Formula, Symmetry, Method, Result
V₂FeNi₉, #123, r²SCAN, unit-cell volume (12 atoms) 130.7 Å³
Ba₃MnN₃, #176, r²SCAN, unit-cell volume (Z = 2) 314.7 Å³
Cs₂AgCuTe₄, #119, r²SCAN, unit cell volume (16 atoms) 562.6 Å³
SrZrGaSb, #38, PET-MAD-S 1.6 (machine-learned potential), unit cell volume 217.9 Å³; number of formula units Z 2; volume per atom 27.24 Å³
Ga₄PN₃, #215, LDA, volume of the unit cell 105.2 Å³; number of atoms in the cell 8; volume per atom 13.15 Å³
wurtzite GeC, P63mc, r²SCAN, cell volume (4 atoms) 47.61 Å³
Ca₃Ag₂Zn, #10, HSE06, volume of the unit cell (6 atoms) 156.3 Å³
molybdenum pentoxide, #15, r2SCAN+U, unit cell volume 847.3 Å³; number of atoms in the cell 56
antifluorite Mg2Ge, Fm-3m, HSE06, unit cell volume 259.6 Å³; number of formula units Z 4
TiTaFePt, #216, GGA-PBEsol, volume of the unit cell 238.1 Å³; number of formula units Z 4
SrPdF₆, #166, r²SCAN, "cell volume (hexagonal axes, 24 atoms) 313.9 Å³"
KY₂CuS₄, #63, r2SCAN+rVV10, unit cell volume 716.5 Å³; number of formula units Z 4; volume per atom 22.39 Å³